Calculations on WVSTe3 (P3m1) with LDA (remark: doubtful: the smearing may have much effect on the result) yield a spin polarisation near the Fermi level of -4.82 % and a largest spin moment on one atom of 0.360 μB.

With rSCAN, we obtain for the neutral Vac_W defect (site 3 of 3) in VW3Se8 (Pmm2) (24-atom cell) a spin polarisation near the Fermi level of 8.19 % and a largest spin moment on one atom of 0.814 μB.

With r2SCAN, we obtain for the Ge_Sb defect in EuCuSb (P63/mmc) (1 in 8) a spin polarisation near the Fermi level of 97.13 %, a net spin moment of the cell of 55.19 μB and a largest spin moment on one atom of 6.887 μB.

Calculations on Nb2SnVS8 (Pmm2) with r2SCAN-L (remark: doubtful) yield a spin polarisation near the Fermi level of -16.10 %.

With r2SCAN, we obtain for the Fe_Sn defect in α-Sn (3.12% Fe) (remark: doubtful) a spin polarisation near the Fermi level of 23.82 % and a net spin moment of the cell of 4.734 μB.

Calculations on Fe2ZnAl(100) surface (I-4m2) (5.4 Å film) with HSE06 (remark: doubtful) yield a spin polarisation near the Fermi level of 24.58 %.

With r2SCAN, we obtain for the (110) surface of Y2CoAl (P4/mmm) (4.8 Å film) (remark: doubtful) a spin polarisation near the Fermi level of -65.36 %.

With HSE06, we obtain for the Co_Ru defect in RuRh2Pd (P4/mmm) (1 in 8) a spin polarisation near the Fermi level of -0.14 % and a largest spin moment on one atom of 2.448 μB.